Computed values

We ran r2SCAN, for the best-conducting or the mean polarisation on Sr₂C₇P (space group #2) (wavelength: 633, thickness: 10) and found that its lowest plasmon excitation energy (polarization-averaged or polarized along the best-conducting direction) is 1.73 eV.

When Ru₃TaC (space group #221) (wavelength: 633, thickness: 10) is calculated with PBEsol, for the best-conducting or the mean polarisation (remark: above a zero of ε1 at 0.76 eV that is too damped to count), the lowest plasmon excitation energy (polarization-averaged or polarized along the best-conducting direction) is 11.88 eV.

We ran PBEsol, for the best-conducting or the mean polarisation on Zn₃Cu₂Ca (space group #191) (wavelength: 555, thickness: 10) and found that its lowest plasmon excitation energy (polarization-averaged or polarized along the best-conducting direction) is 11.61 eV.

We ran r2SCAN+rVV10, for the best-conducting or the mean polarisation on PdTe2 (space group P-3m1) and found that its lowest plasmon excitation energy (polarization-averaged or polarized along the best-conducting direction) is 18.69 eV.

We ran PBEsol, for the best-conducting or the mean polarisation on SrLiPo₃ (space group #63) (wavelength: 633, thickness: 10) and found that its lowest plasmon excitation energy (polarization-averaged or polarized along the best-conducting direction) is 2.36 eV.

When Pt₃Sb (space group #139) is calculated with r2SCAN, for the best-conducting or the mean polarisation, the lowest plasmon excitation energy (polarization-averaged or polarized along the best-conducting direction) is 14.16 eV.

When AlPd₂ (space group #62) is calculated with r2SCAN, for the best-conducting or the mean polarisation, the lowest plasmon excitation energy (polarization-averaged or polarized along the best-conducting direction) is 15.69 eV.

When AlThH (space group #63) (wavelength: 633, thickness: 10) is calculated with r2SCAN+rVV10, for the best-conducting or the mean polarisation, the lowest plasmon excitation energy (polarization-averaged or polarized along the best-conducting direction) is 15.04 eV.

We ran r2SCAN, for the best-conducting or the mean polarisation on Pt₂YCa (space group #225) (remark: above a zero of ε1 at 3.19 eV that is too damped to count) and found that its lowest plasmon excitation energy (polarization-averaged or polarized along the best-conducting direction) is 10.92 eV.

We ran r2SCAN+rVV10, for the best-conducting or the mean polarisation on Cd₅Hg₆Sr₃Te₂ (space group #166) (wavelength: 633, thickness: 10) and found that its lowest plasmon excitation energy (polarization-averaged or polarized along the best-conducting direction) is 9.46 eV.

When TaHgS₂ (space group #26) (wavelength: 1200, thickness: 10) is calculated with r2SCAN+rVV10, for the best-conducting or the mean polarisation, the lowest plasmon excitation energy (polarization-averaged or polarized along the best-conducting direction) is 2.07 eV.

When ZnPtY₂ (space group #225) is calculated with r2SCAN, for the best-conducting or the mean polarisation, the lowest plasmon excitation energy (polarization-averaged or polarized along the best-conducting direction) is 12.11 eV.

We ran r2SCAN, for the best-conducting or the mean polarisation on SrCu4As2 (space group R-3m) (remark: above a zero of ε1 at 0.77 eV that is too damped to count) and found that its lowest plasmon excitation energy (polarization-averaged or polarized along the best-conducting direction) is 14.39 eV.

We ran r2SCAN, for the best-conducting or the mean polarisation on ReHfSi (space group #189) and found that its lowest plasmon excitation energy (polarization-averaged or polarized along the best-conducting direction) is 21.81 eV.

We ran PBEsol, for the best-conducting or the mean polarisation on SnZn₃Cu₂Pd₂ (space group #69) (wavelength: 800, thickness: 10) and found that its lowest plasmon excitation energy (polarization-averaged or polarized along the best-conducting direction) is 13.69 eV.

We ran r2SCAN, for the best-conducting or the mean polarisation on PtMgBa (space group #62) (wavelength: 633, thickness: 10) and found that its lowest plasmon excitation energy (polarization-averaged or polarized along the best-conducting direction) is 9.65 eV.

When ZnCa₂Ge₃ (space group #194) is calculated with r2SCAN, for the best-conducting or the mean polarisation, the lowest plasmon excitation energy (polarization-averaged or polarized along the best-conducting direction) is 14.19 eV.

When PbPd₂Y₂ (space group #127) (wavelength: 633, thickness: 10) is calculated with PBE, for the best-conducting or the mean polarisation, the lowest plasmon excitation energy (polarization-averaged or polarized along the best-conducting direction) is 12.28 eV.

We ran PBEsol, for the best-conducting or the mean polarisation on AlB2-type ZrB₂ (wavelength: 633, thickness: 10) and found that its lowest plasmon excitation energy (polarization-averaged or polarized along the best-conducting direction) is 20.23 eV.

When AuSr (space group #63) is calculated with r2SCAN, for the best-conducting or the mean polarisation, the lowest plasmon excitation energy (polarization-averaged or polarized along the best-conducting direction) is 2.34 eV.

We ran r2SCAN, for the best-conducting or the mean polarisation on AuMg₂Na (space group #225) and found that its lowest plasmon excitation energy (polarization-averaged or polarized along the best-conducting direction) is 2.28 eV.

We ran PBEsol, for the best-conducting or the mean polarisation on YLu₂S₄ (space group #12) (wavelength: 633, thickness: 10) and found that its lowest plasmon excitation energy (polarization-averaged or polarized along the best-conducting direction) is 1.56 eV.

We ran PBEsol, for the best-conducting or the mean polarisation on PbIn2Zr2S4 (space group P-3m1) (wavelength: 633, thickness: 10) (remark: above a zero of ε1 at 3.95 eV that is too damped to count) and found that its lowest plasmon excitation energy (polarization-averaged or polarized along the best-conducting direction) is 16.76 eV.

When PbTlTe₂Cl₂ (space group #99) is calculated with r2SCAN+rVV10, for the best-conducting or the mean polarisation, the lowest plasmon excitation energy (polarization-averaged or polarized along the best-conducting direction) is 2.43 eV.

When SrCd4 (space group I4/mmm) (wavelength: 300, thickness: 10) is calculated with PBEsol, for the best-conducting or the mean polarisation, the lowest plasmon excitation energy (polarization-averaged or polarized along the best-conducting direction) is 7.82 eV.

We ran r2SCAN, for the best-conducting or the mean polarisation on LiAuGe (space group F-43m) (remark: above a zero of ε1 at 3.58 eV that is too damped to count) and found that its lowest plasmon excitation energy (polarization-averaged or polarized along the best-conducting direction) is 8.77 eV.

When PtNb (space group #123) is calculated with r2SCAN, for the best-conducting or the mean polarisation, the lowest plasmon excitation energy (polarization-averaged or polarized along the best-conducting direction) is 13.53 eV.

When Zr₂CaSe₄ (space group #10) is calculated with r2SCAN, for the best-conducting or the mean polarisation, the lowest plasmon excitation energy (polarization-averaged or polarized along the best-conducting direction) is 1.59 eV.

When Zr₂B (space group #166) is calculated with r2SCAN, for the best-conducting or the mean polarisation (remark: above a zero of ε1 at 0.69 eV that is too damped to count), the lowest plasmon excitation energy (polarization-averaged or polarized along the best-conducting direction) is 17.91 eV.

When TaCd₂AgF₆ (space group #162) is calculated with r2SCAN, for the best-conducting or the mean polarisation, the lowest plasmon excitation energy (polarization-averaged or polarized along the best-conducting direction) is 3.48 eV.

We ran r2SCAN+rVV10, for the best-conducting or the mean polarisation on Na5In2S2 (space group Cmcm) (remark: above a zero of ε1 at 1.22 eV that is too damped to count) and found that its lowest plasmon excitation energy (polarization-averaged or polarized along the best-conducting direction) is 11.52 eV.

When Al6PbSi4 (space group R-3c) is calculated with r2SCAN, for the best-conducting or the mean polarisation, the lowest plasmon excitation energy (polarization-averaged or polarized along the best-conducting direction) is 16.08 eV.